Calculated properties

1. tetragonal indium monoxide (InO) (I4/mmm): r2SCAN+rVV10, harmonic upper bound over lower bound of the lowest forbidden phonon frequency range (DFT-r2SCAN, 1 if there is none) 1.16, phonon zero-point energy computed with the r2SCAN functional 52.9 meV/atom, r2SCAN vibrational entropy at 298 K 49.8 J/(mol K)
2. tetragonal Si₂Tc₂Th (I4/mmm): r2SCAN, harmonic upper bound over lower bound of the lowest forbidden phonon frequency range (DFT-r2SCAN, 1 if there is none) 1.39, phonon zero-point energy computed with the r2SCAN functional 40.1 meV/atom, r2SCAN vibrational entropy at 298 K 153.0 J/(mol K)
3. tetragonal Si₆W₅ (I4/mmm): r2SCAN, harmonic upper bound over lower bound of the lowest forbidden phonon frequency range (DFT-r2SCAN, 1 if there is none) 1.25, phonon zero-point energy computed with the r2SCAN functional 48.0 meV/atom, r2SCAN vibrational entropy at 298 K 258 J/(mol K)
4. SmAgO2 (R-3m): r2SCAN, harmonic upper bound over lower bound of the lowest forbidden phonon frequency range (DFT-r2SCAN, 1 if there is none) 1.2, phonon zero-point energy computed with the r2SCAN functional 48.5 meV/atom, r2SCAN vibrational entropy at 298 K 118.4 J/(mol K)